First-principles data

## PtO2 (platinum dioxide), 2D sheet, on the lattice of SnO2
HSE06@PBE results
computed lowest direct bandgap: 3.638 eV

## CuGeAsSe in Pca21, no. 29
an optimally tuned hybrid (PBE-based) results
Wannier spread Ω of the orbital used for tuning: 6.46 Å²

## zinc-blende beryllium sulfide in F-43m, no. 216
evGW0 results
computed band gap: 4.9 eV
experiment: band gap = 5.5 eV

## Ru2SeS3 in P21, no. 4
the study of doping limits (r²SCAN, against HSE06's band edges) results
n-type Fermi-level pinning position below the conduction band edge: -1.241 eV
p-type Fermi-level pinning energy above the valence-band maximum: -0.31 eV